Computed values

## In3Ga5Te3Se5 in P3m1, +0.8% biaxial strain in the (11-20) plane
PBE+D3(BJ) results
strain perpendicular to the (11$\bar{2}$0) plane: -0.398 %

## Föppl-structure lithium peroxide, +3% biaxial strain in the (11-20) plane
PBEsol results
strain perpendicular to the (11$\bar{2}$0) plane: -1.282 %

## B$_2$AsSb in No. 160, +4.5% biaxial strain in the (11-20) plane
PBEsol results
strain perpendicular to the (11$\bar{2}$0) plane: -1.196 %